r2SCAN gives Ta2N (tantalum heminitride) in I4_1/amd a net spin moment of 0.0 Bohr magnetons per atom.
PBEsol predicts that YCo2GaC in Cmcm has a net spin moment of 0.0 Bohr magnetons per atom.
r2SCAN+rVV10 predicts that Os2OF8 in C2/m has a net spin moment of 0.0 Bohr magnetons per atom.
PBEsol gives MnAlSi in P4/nmm a net spin moment of 0.0 Bohr magnetons per atom.
r2SCAN predicts that FePdPtCu in I-4m2 has a net spin moment of 1.0 Bohr magnetons per atom.
r2SCAN gives Yb3H8 in P-31m a net spin moment of 0.0 Bohr magnetons per atom.
r2SCAN predicts that CrThSe3 in Pnma has a net spin moment of 0.8 Bohr magnetons per atom.
r2SCAN+U+rVV10 predicts that Cs2MnGeBr6 in Fm-3m has a net spin moment of 0.0 Bohr magnetons per atom.
r2SCAN gives Rb3PbLa4Ta5O21 in P2_1/m a net spin moment of 0.0 Bohr magnetons per atom.
HSE06 predicts that LiLa2RuO6 in C2/m (-2.4% biaxial strain in the (001) plane) has a net spin moment of 0.3 Bohr magnetons per atom.
r2SCAN+U predicts that MgCrP4O12 in C2/c (remark: the magnetic order is undecided) has a net spin moment of 0.2 Bohr magnetons per atom.
r2SCAN gives Mn2Pd3Pt4 in C2/m a net spin moment of 0.0 Bohr magnetons per atom.
r2SCAN gives SrCo2GeAs in I4mm a net spin moment of 0.0 Bohr magnetons per atom.
HSEsol predicts that In31SbSe32S16 in Cm has a net spin moment of 0.0 Bohr magnetons per atom.
r2SCAN predicts that Y6ScAl2 in C2/m has a net spin moment of 0.0 Bohr magnetons per atom.
r2SCAN predicts that BaZrSnO5 in Amm2 has a net spin moment of 0.0 Bohr magnetons per atom.
r2SCAN predicts that TiNi5 in Cmmm has a net spin moment of 0.2 Bohr magnetons per atom.
r2SCAN gives PbTi3O7 in P2_1/m a net spin moment of 0.0 Bohr magnetons per atom.
r2SCAN+rVV10 gives Ta2O6(NO) in P4mm a net spin moment of 0.1 Bohr magnetons per atom.
r2SCAN+U gives Cs2KNi3O6 in P6/mmm a net spin moment of 0.0 Bohr magnetons per atom.
r2SCAN predicts that K2Tl3OsO6 in C2/m has a net spin moment of 0.1 Bohr magnetons per atom.
r2SCAN+rVV10 predicts that Pb3CdTe4 in Pm-3m has a net spin moment of 0.0 Bohr magnetons per atom.
r2SCAN predicts that RbAgTe in Pmma has a net spin moment of 0.0 Bohr magnetons per atom.
r2SCAN gives Sr3EuRhO6 in R-3c a net spin moment of 0.0 Bohr magnetons per atom.
PBEsol gives CsYMnCl6 in P312 a net spin moment of 0.6 Bohr magnetons per atom.
r2SCAN+rVV10 gives ZrTa2S6 in C2/m a net spin moment of 0.0 Bohr magnetons per atom.
r2SCAN predicts that NaLi2NbSi4O12 in P2_1 has a net spin moment of 0.0 Bohr magnetons per atom.
r2SCAN gives Fe3Ni3B2 in P2_1 a net spin moment of 1.0 Bohr magnetons per atom.
r2SCAN+rVV10 predicts that RbAgNpCl6 in P-31c has a net spin moment of 0.3 Bohr magnetons per atom.
BEEF-vdW predicts that the (11-20) Co5Pd3 surface in P3m1 (thickness t = 6.5 Å) has a net spin moment of 1.3 Bohr magnetons per atom.
r2SCAN+rVV10 gives MgPdInSb3 in P3m1 a net spin moment of 0.0 Bohr magnetons per atom.
r2SCAN+rVV10 gives FeTaTe3 in P2_1/m a net spin moment of 0.0 Bohr magnetons per atom.